Simulation summary

With CHGNet 0.3.0 (machine-learned potential), we obtain for M'-type gadolinium orthotantalate a volume of the conventional unit cell of 156.1 Å³ and a number of formula units Z of 2.
Calculations on Cr6AgSe8 (R-3) with rMS-RPBEl yield a volume of the conventional unit cell (hexagonal axes) of 833.0 Å³ and a number of atoms in the cell of 45.
With r²SCAN, we obtain for Y₂Sc₃InN₆ (yttrium scandium indium nitride) (C2/m) a cell volume of 304.5 Å³ and a number of formula units Z of 2.
With r²SCAN, we obtain for MgCu₂₃Al₈ intermetallic (Fm3̄m) a volume of the unit cell of 1573 Å³ and a number of formula units Z of 4.
Calculations on TaNbV₄ intermetallic (F4̄3m) with HSE yield a cell volume of 354.9 Å³ and a number of atoms in the cell of 24.
Calculations on B2 NiMn (Pm-3m) with DFT-LDA yield a cell volume V of 22.61 Å³, a number of formula units Z of 1 and a volume per atom of 11.30 Å³.
Calculations on Sc₂Zn₂Sn intermetallic (Cmmm) with HSE03 yield a unit cell volume (Z = 2) of 194.9 Å³.
With r²SCAN, we obtain for K2SnO3 (Cmcm) a unit cell volume (Z = 4) of 421.2 Å³.
With SevenNet-l3i5 (machine-learned potential), we obtain for tetragonal Mo2B (I4/mcm) a unit cell volume of 147.9 Å³, a number of atoms in the cell of 12 and a volume per atom of 12.32 Å³.
Calculations on Pt₂CdBi intermetallic (P6̄m2) with r²SCAN yield a unit cell volume of 85.52 Å³ and a number of atoms in the cell of 4.
With PBE+U+D3(BJ), we obtain for Mg3Zn2HgO6 (C2) a volume of the unit cell of 307.2 Å³, a number of atoms in the cell of 24 and a volume per atom of 12.80 Å³.
Calculations on Cs₂AuAs (cesium gold arsenide) (Cmcm) with r²SCAN+D3(BJ) yield a cell volume V (Z = 4) of 573.7 Å³.
Calculations on C₂N₃Nb₂W₃ (P3m1) with vdW-DF3-opt2 yield a volume of the conventional unit cell of 106.0 Å³, a number of atoms in the cell of 10 and a volume per atom of 10.60 Å³.
With HSE, we obtain for CsBa₂Br₅ (cesium barium bromide) (Cmcm) a volume of the unit cell of 1490 Å³, a number of atoms in the cell of 32 and a volume per atom of 46.57 Å³.
Calculations on ScRu2 (P63/mmc) with GGA-PBEsol yield a conventional cell volume (Z = 4) of 190.1 Å³ and a volume per atom of 15.85 Å³.
With DFT-LDA, we obtain for zinc-blende GaN (F-43m) a volume of the conventional unit cell of 89.33 Å³, a number of formula units Z of 4 and a volume per atom of 11.17 Å³.
With PET-OMAD-S+D3(BJ) (machine-learned potential), we obtain for WMoS₄ (tungsten molybdenum sulfide) (Cm) a cell volume of 391.4 Å³ and a number of atoms in the cell of 24.
With EAM (force field), we obtain for Al (Im-3m) a unit cell volume of 36.26 Å³ and a number of atoms in the cell of 2.
With DFT-LDA, we obtain for Zn₃GaAlS₆ (zinc gallium aluminum sulfide) (R3m) a unit cell volume (hexagonal axes, 33 atoms) of 613.5 Å³.
With DFT-LDA, we obtain for CsRbCdZrO4 (I-4) a volume of the conventional unit cell of 322.6 Å³ and a number of atoms in the cell of 16.
With MACE-MPA-0 (machine-learned potential), we obtain for Ni₂Pd₄Ge₃ (nickel palladium germanide) (Amm2) a volume of the conventional unit cell (Z = 2) of 260.4 Å³.
With MS-B86bl, we obtain for TiN (F-43m) a volume of the unit cell of 97.53 Å³, a number of atoms in the cell of 8 and a volume per atom of 12.19 Å³.
With r²SCAN+rVV10, we obtain for CsTlI3 (R-3) a unit cell volume (hexagonal axes, 30 atoms) of 1394 Å³.
Calculations on MgAgF₄ (magnesium silver fluoride) (P2₁/c) with MS1 yield a conventional cell volume (Z = 2) of 151.5 Å³.